Calculated properties

With r2SCAN+D3(BJ), we obtain for GeGaBiSe (space group P3m1) a unit cell volume of 112.2 Å³ and a number of formula units Z of 1.

With optB88-vdW, we obtain for ZrSi3O8 (space group C2) a unit cell volume of 376.2 Å³, a number of formula units Z of 2 and a volume per atom of 15.68 Å³.

Calculations on fcc cobalt with r²SCAN yield a unit cell volume (4 atoms) of 43.30 Å³.

Calculations on the Pt-Ga-Sn compound Pt2GaSn (space group P21/m) with r²SCAN yield a unit cell volume (Z = 2) of 145.8 Å³.

Calculations on germanium diarsenide (GeAs2) (space group Pbam) with r2SCAN+rVV10 yield a unit cell volume of 576.0 Å³ and a number of formula units Z of 8.

With WC, we obtain for the Cs-Li-Bi compound Cs3Li3Bi2 (space group R-3m) a unit cell volume (hexagonal axes, 24 atoms) of 953.5 Å³ and a volume per atom of 39.73 Å³.

Calculations on the Ti-Rh-Ga compound Ti2RhGa3 (space group P63/mmc) with r²SCAN yield a unit cell volume (Z = 2) of 183.8 Å³.

With BEEF-vdW, we obtain for GaAl3N3Sb (space group P3m1) a unit cell volume of 120.9 Å³ and a number of formula units Z of 1.

Calculations on platinum iridium chloride (PtIrCl8) (space group C2/m) with r2SCAN+rVV10 yield a unit cell volume (Z = 4) of 942.8 Å³.

With r²SCAN, we obtain for Ge3N4 (space group I-43d) a unit cell volume (28 atoms) of 315.2 Å³ and a volume per atom of 11.26 Å³.

With GGA-PBEsol, we obtain for sodium aluminum tantalum oxide (NaAl2TaO6) (space group R-3) a unit cell volume (hexagonal axes, 30 atoms) of 329.9 Å³.

Calculations on hafnium zirconium titanium oxide (HfZrTi2O8) (space group C222) with PET-MAD-S 1.6 (machine-learned potential) yield a unit cell volume (24 atoms) of 306.9 Å³.

Calculations on thallium zinc iodide (Tl2ZnI4) (space group P21) with GGA-PBE yield a unit cell volume (14 atoms) of 640.6 Å³.

Calculations on scandium aluminum vanadium oxide (ScAlV2O8) (space group I-4m2) with AM05 yield a unit cell volume of 263.7 Å³ and a number of formula units Z of 2.

Calculations on calcium lead telluride (Ca4PbTe5) (space group I4/mmm) with r2SCAN+rVV10 yield a unit cell volume (Z = 2) of 650.2 Å³.

With LDA, we obtain for ZrTaSiGe (space group Pmm2) a unit cell volume (Z = 2) of 133.7 Å³.

Calculations on SrTi3SiN2 (space group P4/nmm) with r²SCAN yield a unit cell volume (Z = 2) of 220.4 Å³.

Calculations on Y4SiSe2 (space group Cmcm) with r2SCAN+rVV10 yield a unit cell volume (Z = 4) of 708.1 Å³ and a volume per atom of 25.29 Å³.

With PET-OMAD-S (machine-learned potential), we obtain for the Li-Mg-Pb compound Li2MgPb (space group Fm-3m) a unit cell volume (16 atoms) of 305.6 Å³.

Calculations on nickel bismuth sulfide (Ni4Bi2S) (space group P1) with r2SCAN+rVV10 yield a unit cell volume (77 atoms) of 1345 Å³ and a volume per atom of 17.47 Å³.

Calculations on cesium lithium neodymium sulfide (CsLiNd2S4) (space group Cmcm) with r2SCAN+rVV10 yield a unit cell volume (32 atoms) of 848.6 Å³.

Calculations on the Co-Fe compound CoFe (space group Cmmm) with GGA-PBE yield a unit cell volume of 45.81 Å³, a number of atoms in the cell of 4 and a volume per atom of 11.45 Å³.

With GGA-PBEsol, we obtain for Sr5Mg (space group P-6m2) a unit cell volume of 285.6 Å³, a number of formula units Z of 1 and a volume per atom of 47.61 Å³.

Calculations on Sm2HfN3 (space group P-3m1) with r²SCAN yield a unit cell volume (6 atoms) of 85.74 Å³.

With r²SCAN, we obtain for InGa2P2As (space group I-4m2) a unit cell volume (12 atoms) of 273.9 Å³.

With r²SCAN, we obtain for magnesium titanium nitride (MgTiN2) (space group Pmc21) a unit cell volume of 91.36 Å³, a number of formula units Z of 2 and a volume per atom of 11.42 Å³.

Calculations on Cd4S3Se (space group Cm) with Stillinger-Weber (force field) yield a unit cell volume of 408.4 Å³, a number of formula units Z of 2 and a volume per atom of 25.53 Å³.

Calculations on nickel rhodium phosphide (Ni2RhP) (space group Cmcm) with r²SCAN yield a unit cell volume (16 atoms) of 184.2 Å³.

Calculations on CdSnGeZnO4 (space group Pm) with HSE yield a unit cell volume of 118.8 Å³ and a number of atoms in the cell of 8.

Calculations on CuSi2N3 (space group Cmc21) with r²SCAN yield a unit cell volume (Z = 4) of 237.6 Å³ and a volume per atom of 9.900 Å³.

With HSE, we obtain for RbMgAsBrCl5 (space group P1) a unit cell volume (Z = 1) of 280.2 Å³ and a volume per atom of 31.14 Å³.

Calculations on VMoSe5 (space group I4mm) with vdW-DF-C09 yield a unit cell volume of 496.5 Å³ and a number of atoms in the cell of 14.